First-principles data

NaNi₂AlO₆ (C2/c)
functional: r2SCAN+rVV10
density: 3.90 g/cm³
energy above competing phases: 38 meV/atom
cohesive energy: 4.91 eV/atom